Computed values

compound; symmetry; case; measured; functional; remark; result
barium orthoarsenate; R-3m; T/K = 300; -; r2SCAN; -; "lattice thermal conductivity (a) 1.3 W/(m K); lattice thermal conductivity (b) 1.3 W/(m K); lattice thermal conductivity (c) 1.6 W/(m K)"
half-Heusler HfIrAs; F-43m; (111)-oriented surface; -; RPBE; -; adsorption energy of N by RPBE -0.62 eV
Ir5 Ru1; Cmmm; -; -; MACE-MPA-0 (machine-learned potential); -; volume 14.3 Å³/atom
Ce1 Cs4 Pm3 S8; R-3m; -; -; r²SCAN+rVV10; -; "nearest neighbours (Pm–S) 2.85 Å; nearest neighbours (Ce–S) 2.87 Å; nearest neighbours (Cs–S) 3.48 Å"
As1 Sb1 Sn1 Sr2; P2₁/m; (10-1)-oriented surface, outermost layer Sn, subsurface Sb; -; r²SCAN+rVV10; -; outer atoms move out from slab middle (Sn) -1.30 Å
2D heterostructure WTe₂/MoSe₂; -; -; -; HSE06 with r²SCAN's spin-orbit shift; -; "calculated lower sheet's gap 1.79 eV; calculated upper sheet's gap 1.14 eV"
C₄H₆N₇NaO₂; P2₁/c; -; -; r²SCAN + spin-orbit coupling; -; "valence spin splitting 0.00 meV; valence spin splitting coefficient α 0.00 eV Å; conduction spin splitting 0.00 meV; conduction spin splitting coefficient α 0.00 eV Å"
Ag4 Cl7 Fr1; Immm; -; -; HSE06; -; sizes of the largest moments within atomic spheres (Ag) 0.19 μB
Cd1 Hg3 Te4; Pmn2₁; -; -; r²SCAN+rVV10; -; "rms displacement along one axis at 298 K (Hg) 0.223 Å; rms displacement along one axis at 298 K (Cd) 0.181 Å; rms displacement along one axis at 298 K (Te) 0.163 Å"
β-silver(I) iodide; -; -; formation enthalpy = -0.32 eV/atom (iodargyrite, 298 K); AM05; -; formation energy -0.20 eV/atom
S2 Te1 Zn3; Cc; -; -; r2SCAN; -; formation energy -0.80 eV/atom
Cu8Mg4Ge4Te15Cl; Cm; (210) surface; -; r2SCAN; -; surface energy 0.35 J/m2
Cr2GaC; P63/mmc; -; -; PBE0; -; volume 12.1 Å³/atom
Br6 Np1 Rb1 Tl1; P-31c; -; -; r²SCAN+rVV10; -; formation energy -1.57 eV/atom
dicalcium nitride; R-3m; -; -; LDA; -; formation energy -1.01 eV/atom
Mg26 Pd1 Se27; I-4m2; -; -; HSEsol; -; formation energy -1.33 eV/atom
PbMn2F6; Pnma; -; -; r²SCAN+U; -; bulk modulus 71 GPa
C1 Cs1 Li1 N2; P2/c; Si_N defect; -; r²SCAN with HSE06 band edges; further charges may be stable; "unpaired electrons (charge +3) 0.00; unpaired electrons (charge +2) 1; unpaired electrons (charge +1) 0.00; unpaired electrons (charge 0) 1; unpaired electrons (charge -1) 0.00"
Ga1 O5 Sb1 Sr1; C2/c; -; -; r2SCAN; -; "calculated least direct gap 3.05 eV; calculated band gap with spin-orbit coupling 3.06 eV"
Gd1 O2 Se1 Sm1; P3m1; -; -; r2SCAN; 4f levels left out; "energy above hull 1 meV/atom; density 7.58 g/cm³; net moment without the 4f moments of Sm 0.00 μB per formula unit"
As6 In7 N1; R3m; biaxially strained by -0.8% in the (0001) plane; -; HSE06; -; calculated band gap 0.00 eV
Cl1 Cs2 I5 Nb1; I4mm; V_I⁰ defect (site 2 of 2), 36-site supercell; -; HISS; -; density of states within about 0.4 eV of the Fermi level 0.293 states/eV per atom
Al1 Au1 La2; P4/mmm; -; -; r2SCAN; -; "electrons per atom (filled shells, La 5d) 2.2; band centre from the Fermi level (filled shells, La 5d) -2.11 eV; electrons per atom (filled shells, La 4f) 0.2; band centre from the Fermi level (filled shells, La 4f) -1.52 eV; electrons per atom (filled shells, Au 5d) 9.6; band centre from the Fermi level (filled shells, Au 5d) -4.84 eV"
Ge1 Rh2 Si1 Sr1; I4mm; -; -; HSE06; -; density of states within about 0.4 eV of the Fermi level 0.242 states/eV per atom
Al3 As1 Ga2 Sb4; Cm; +2% [010] uniaxial strain; -; HLE17; -; electron effective mass 0.06 m_e
O11 P3 Ru1 Si1; R-3c; T/K = 600; -; r2SCAN; -; "frequency below which heat is carried in 100 nm grains (50%) 61 cm-1; frequency below which heat is carried in 100 nm grains (90%) 313 cm-1"
K1 O5 Rb3 Sb2; Cm; -; -; r2SCAN; -; "electron mass (at 12° from [101]) 0.86 m_e; electron mass (along b) 2.1 m_e; electron mass (at 21° from c) 4.1 m_e"
orthorhombic aluminum tungstate; -; -; -; rev-vdW-DF2; without LO-TO splitting; highest zone-center phonon 1030 cm-1
LuNi2Ge2; I4/mmm; -; -; r2SCAN; -; "plasma energy (a) 4.5 eV; plasma energy (c) 5.9 eV"
D022 Mn₃Ge; -; (112)-oriented surface, outermost layer Mn₃Ge, subsurface Mn₃Ge; -; r2SCAN; -; surface energy 1.35 J/m2
trigonal Fe₃B₇O₁₃F boracite; -; -; -; r²SCAN+U; -; bulk modulus 149 GPa
Ba1 Mg2 Sr2; P4/mbm; -; -; r2SCAN; -; "mean Bader basin volume (Ba) 47.0 Å³; mean Bader basin volume (Sr) 29.7 Å³; mean Bader basin volume (Mg) 58.0 Å³"